When AuAsTe (Cm) is calculated with r2SCAN+rVV10, the density of states at the Fermi level with spin-orbit coupling is 0.32 per eV per atom.
We ran r²SCAN on Sc3Au11 (Immm) and found that its density of states at the Fermi level with spin-orbit coupling is 0.47 per eV per atom.
When Ir₂MoIn (P4/mmm) is calculated with r²SCAN, the density of states at the Fermi level with spin-orbit coupling is 0.49 per eV per atom.
We ran r²SCAN on HfTaNb₁₄ (Cmmm) and found that its density of states at the Fermi level with spin-orbit coupling is 1.40 per eV per atom and its atomisation energy per atom including spin-orbit effects is 6.39 eV atom⁻¹.